Computed values

When amorphous Si49Se51 is calculated with r2SCAN+rVV10 (remark: a learned potential made the glass), the vibrational entropy at 300 K is 3.70 k_B per atom and the zero-point energy is 44.2 meV/atom.
We ran DFT-r2SCAN on CaPdPb [Pnma] and found that its energy above hull is 0.0 meV/atom, its cohesive energy is 3.70 eV/atom, its states at Fermi level is 0.43 per eV per atom, its unenhanced Sommerfeld coefficient is 3.06 mJ/(mol K²), its density is 8.23 g/cm³ and its formation energy with spin-orbit coupling is -0.700 eV/atom.
When Ca2PtO4 [Cmmm] is calculated with DFT-r2SCAN, the vibrational entropy (50 K) is 7.7 J/(mol K), the vibrational entropy (100 K) is 29.4 J/(mol K), the vibrational entropy (200 K) is 82.6 J/(mol K), the vibrational entropy (298 K) is 131.6 J/(mol K), the vibrational entropy (600 K) is 238.0 J/(mol K) and the vibrational entropy (1000 K) is 323.4 J/(mol K).
When YRuAsO [P4/nmm] is calculated with DFT-r2SCAN, the energy above hull is 0.0 meV/atom, the cohesive energy is 6.09 eV/atom, the states at Fermi level is 0.23 per eV per atom, the unenhanced Sommerfeld coefficient is 2.20 mJ/(mol K²) and the density is 7.14 g/cm³.
We ran DFT-r2SCAN on CuCoPtS4 [Imma] and found that its vibrational entropy (50 K) is 10.5 J/(mol K), its vibrational entropy (100 K) is 41.3 J/(mol K), its vibrational entropy (200 K) is 112.0 J/(mol K), its vibrational entropy (298 K) is 168.7 J/(mol K), its vibrational entropy (600 K) is 281.4 J/(mol K) and its vibrational entropy (1000 K) is 368.9 J/(mol K).
We ran DFT-r2SCAN on La3PbC [Pm-3m] and found that its energy above hull is 0.0 meV/atom, its cohesive energy is 5.03 eV/atom, its states at Fermi level is 0.49 per eV per atom, its unenhanced Sommerfeld coefficient is 5.80 mJ/(mol K²), its density is 7.34 g/cm³ and its formation energy with spin-orbit coupling is -0.588 eV/atom.
We ran DFT-r2SCAN on K2Sn2Si2O7 [P-3m1] and found that its vibrational entropy (50 K) is 27 J/(mol K), its vibrational entropy (100 K) is 90 J/(mol K), its vibrational entropy (200 K) is 200 J/(mol K), its vibrational entropy (298 K) is 289 J/(mol K), its vibrational entropy (600 K) is 476 J/(mol K) and its vibrational entropy (1000 K) is 630 J/(mol K).
When Ba3YB24 [P4/mmm] is calculated with DFT-r2SCAN, the energy above hull is 0.0 meV/atom, the cohesive energy is 6.17 eV/atom, the states at Fermi level is 0.05 per eV per atom, the unenhanced Sommerfeld coefficient is 3.1 mJ/(mol K²) and the density is 4.20 g/cm³.
We ran r2SCAN+rVV10 on YAsS4 [P-1] and found that its isochoric heat capacity (50 K) is 35.4 J/(mol K), its isochoric heat capacity (100 K) is 76.8 J/(mol K), its isochoric heat capacity (200 K) is 118.8 J/(mol K), its isochoric heat capacity (298 K) is 133.8 J/(mol K), its isochoric heat capacity (600 K) is 145.2 J/(mol K) and its isochoric heat capacity (1000 K) is 148.2 J/(mol K).
We ran DFT-r2SCAN on Ni4Ga3Si [R3] and found that its energy above hull is 36 meV/atom, its cohesive energy is 4.40 eV/atom, its states at Fermi level is 0.24 per eV per atom, its unenhanced Sommerfeld coefficient is 4.56 mJ/(mol K²) and its density is 8.22 g/cm³.
We ran DFT-r2SCAN on Ca2Pt2InGe3 [Cm] and found that its energy above hull is 65 meV/atom, its cohesive energy is 4.43 eV/atom, its states at Fermi level is 0.36 per eV per atom, its unenhanced Sommerfeld coefficient is 6.72 mJ/(mol K²), its density is 8.35 g/cm³ and its formation energy with spin-orbit coupling is -0.724 eV/atom.
We ran r2SCAN, harmonic on Li2Zr3N4 [R-3m] and found that its ratio of the lowest phonon gap's upper edge to its lower (1 if there is no gap) by r2SCAN is 1, its zero-point energy by r2SCAN is 69.4 meV per atom and its vibrational entropy at 298 K by r2SCAN is 151.2 J/(mol K).